Pt2 Rh1 Zn1 (Cmmm)
functional: DFT-HSE06
cell volume V (Z = 2): 114.2 Å³

La1 Li3 (Fm-3m)
functional: DFT-PBEsol
cell volume V (Z = 4): 406.9 Å³

CaAl2SiC3 (Pnma)
functional: DFT-r2SCAN
cell volume V: 341.9 Å³
number of atoms in the cell: 28

Ga1 Ge1 Pt1 Ru1 (F-43m)
functional: DFT-r2SCAN
cell volume V (16 atoms): 229.6 Å³

Cr1 O6 Pb2 Ti1 (P4/mmm)
functional: DFT (LDA)
cell volume V (Z = 1): 112.9 Å³
volume per atom: 11.29 Å³

WRhCd2 (Fm-3m)
functional: MACE-MPA-0 (machine-learned potential)
cell volume V: 280.9 Å³
number of atoms in the cell: 16
volume per atom: 17.56 Å³

Hf1 Sc1 Sn4 (Amm2)
functional: DFT-r2SCAN
cell volume V (12 atoms): 277.0 Å³
volume per atom: 23.08 Å³

N4 Nb3 V1 (P6_3/mmc)
functional: DFT-r2SCAN
cell volume V: 166.2 Å³
number of atoms in the cell: 16
volume per atom: 10.39 Å³

Al1 In1 O3 (R3m)
functional: DFT-r2SCAN
cell volume V (hexagonal axes): 163.4 Å³
number of formula units Z: 3

Cl5 Cs2 Tl1 (I4mm)
functional: PET-OMAD-S (machine-learned potential)
cell volume V (16 atoms): 569.4 Å³
volume per atom: 35.59 Å³

LiSrP (P-6m2)
functional: rSCAN
cell volume V: 67.55 Å³
number of atoms in the cell: 3
volume per atom: 22.52 Å³

Bi7 I1 La8 O32 (P1)
functional: DFT-HSE06
cell volume V: 710.9 Å³
number of formula units Z: 1